DFT results

Formula & Space group & Theory & Remark & Magnetic moment [μB per formula unit] \\
\hline
Ca3AsBr3 & #221 & r2SCAN+rVV10 & - & 0.00 \\
L12 Fe3Pt & - & PBEsol+SOC & - & 8.04 \\
FePd2Rh & #119 & HISS & another spin order may be lower & 5.27 \\
Ti5FeRh6 & #71 & r2SCAN meta-GGA & - & 1.64 \\
Cu2CrAlO4 & #12 & AM05+U & - & 0.00 \\
CrNbS4 & #65 & r2SCAN meta-GGA & another spin order may be lower & 2.75 \\
H3Cu2O3I & R-3m & rSCAN & another spin order may be lower & 2.00 \\
RbLiFeBr4 & #82 & r2SCAN+U+rVV10 & - & 4.00 \\
BaIrF6 & R-3m & r2SCAN-L & - & 1.00 \\
K2Ba3Ag18 & #166 & r2SCAN+rVV10 & - & 0.00 \\
Na2Mn5F12 & P1 & r2SCAN meta-GGA & - & 0.00 \\
MnFeHfGa2 & #119 & DFT-LDA & another spin order may be lower & 3.77 \\